Mg12HfV4O18 (P2/m), temperature: 300 / r2SCAN+U / share of the heat-carrying phonons' scattering that is by four-phonon collisions at 300 K by the Boltzmann equation in r2SCAN+U: 7.7 % / free path beyond which half of the heat is carried at 300 K by the Boltzmann equation in r2SCAN+U: 19.3 nm
Pm7Mn9O28 (Cm), temperature: 300 / r2SCAN+U / share of the heat-carrying phonons' scattering that is by four-phonon collisions at 300 K by the Boltzmann equation in r2SCAN+U: 16.4 % / free path beyond which half of the heat is carried at 300 K by the Boltzmann equation in r2SCAN+U: 24.2 nm
NiMnCr2O6 (R3), temperature: 300 / r2SCAN+U / share of the heat-carrying phonons' scattering that is by four-phonon collisions at 300 K by the Boltzmann equation in r2SCAN+U: 2.0 % / free path beyond which half of the heat is carried at 300 K by the Boltzmann equation in r2SCAN+U: 90.9 nm